Simulation summary

Crystal  Symmetry  Theory  Result
Au2TeS  Cm, no. 8  r²SCAN+rVV10  volume of the unit cell 193.1 Å³; number of formula units Z 2
MnAlSi  I4mm, no. 107  DFT (PBEsol)  volume of the unit cell 71.42 Å³; number of formula units Z 2
GaAl3As4  P-3m1  DFT-LDA  unit cell volume 144.9 Å³; number of atoms in the cell 8
ordered Ba0.5Sr0.5TiO3  Amm2, no. 38  DFT (r2SCAN)  cell volume V 249.3 Å³; number of atoms in the cell 20
SbAsS3  P21/c  r²SCAN+rVV10  volume of the conventional unit cell (20 atoms) 497.4 Å³
Sn3Br5F  C2/m, no. 12  r²SCAN+rVV10  cell volume 1153 Å³; number of formula units Z 4; volume per atom 32.04 Å³
In4GaAs5  I-4m2, no. 119  DFT-LDA  unit cell volume 530.4 Å³; number of formula units Z 2
KCrO2  I-42d, no. 122  DFT (r2SCAN)  unit cell volume (Z = 4) 240.5 Å³; volume per atom 15.03 Å³